## Co(OH)2 (cobalt hydroxide) (space group C2/m)
r2SCAN+U+rVV10 results
conventional cell volume: 81.40 Å³
number of atoms in the cell: 10
volume per atom: 8.140 Å³